[DFT-r2SCAN] rhombohedral AlBaF6 (R-3m, no. 166): Curie temperature = 94 K, mean field temperature = 175 K, Curie Weiss temperature = 175 K, magnon bandwidth = 933 meV
[DFT-r2SCAN] monoclinic CuZn5 (Cm, no. 8): unscreened plasma energy of free electrons = 8.33 eV, least unscreened plasma energy over polarisations = 8.09 eV, lowest plasmon = 12.43 eV, plasmonic quality −ε1/ε2 at 633 nm = 0.05, sunlight absorbed by an opaque piece = 27 %, daylight through a 10 nm film = 9 %
[a dielectric-dependent hybrid with spin–orbit coupling] SrSnxGe1−xO3 (x = 0.25)/LaxBi1−xGaO3 (x = 0.5) interface, coherently strained to (001)-oriented SrTiO3 (remark: this method failed a lab check: barrier for electrons): electron barrier from the first layer into the second = 1.806 eV
[rev-vdW-DF2] HfTiSnS6 (R-3), +0.75% uniaxial strain along [11-20]: volume = 21.7 Å³/atom
[r²SCAN+rVV10] tetragonal AgCs5O2Te (P4/mmm, no. 123): electron mass (in the ab plane) = 1.3 m_e, electron mass (along c) = 0.81 m_e
[DFT-r2SCAN] monoclinic F8Hg3K2 (C2/m, no. 12): volume = 19.3 Å³/atom
[DFT-r2SCAN] monoclinic O2Si (C2/m, no. 12): elastic constant (C44) = 17.7 GPa, elastic constant (C55) = 15.2 GPa, elastic constant (C66) = 28.7 GPa, elastic constant (C15) = -2.6 GPa, elastic constant (C25) = 2.8 GPa, elastic constant (C35) = 10.4 GPa
[DFT-r2SCAN] hexagonal GePdTi (P-62m, no. 189): absorption of a small sphere in water (400 to 700 nm) = 14 μm²/μm³, absorption of a small sphere in water (700 to 1350 nm) = 4.2 μm²/μm³
[r²SCAN+rVV10] monoclinic BiHgS4Sb (C2/m, no. 12): energy above hull = 5 meV/atom, cohesive energy = 2.97 eV/atom, density = 6.21 g/cm³, formation energy with spin-orbit coupling = -0.300 eV/atom
[DFT-r2SCAN] monoclinic wolframite-type CuO4W: cohesive energy with spin-orbit coupling = 5.58 eV/atom
[HSE06 with spin–orbit coupling] half-Heusler AlGeLi, electron transport: Seebeck coefficient at 300 K (doping 1e+18 per cm³) = -426 μV/K, Seebeck coefficient at 300 K (doping 1e+19 per cm³) = -234 μV/K, Seebeck coefficient at 300 K (doping 1e+20 per cm³) = -80 μV/K
[DFT-r2SCAN] cobaltite (AsCoS), at 300 K: lattice thermal conductivity within one 100 nm grain (a) = 16 W/(m K), lattice thermal conductivity within one 100 nm grain (b) = 14 W/(m K), lattice thermal conductivity within one 100 nm grain (c) = 18 W/(m K)
[DFT-r2SCAN] Na2Al2SnS6 (C2/m): electron density of states mass = 2.1 m_e, effective density of conduction states at 300 K = 7.4e+19 per cm³, distance to the next conduction band = 1.54 eV, hole mass = 0.72 m_e, hole density of states mass = 4.7 m_e, effective density of valence states at 300 K = 2.6e+20 per cm³
[DFT-r2SCAN] Ti2GeWN6 (Cc): volume = 11.1 Å³/atom
[r²SCAN+rVV10] NaPmMgBr6 (P-31c): electron density of states mass = 6.7 m_e, effective density of conduction states at 300 K = 4.4e+20 per cm³, distance to the next conduction band = 0.00 eV, hole mass = 2.1 m_e, hole density of states mass = 3.8 m_e, effective density of valence states at 300 K = 1.8e+20 per cm³
[DFT-r2SCAN] orthorhombic Au5Pd3 (Cmmm, no. 65): colour CIELAB (L*) = 79, colour CIELAB (a*) = 3, colour CIELAB (b*) = 3, colour CIELAB (C*) = 4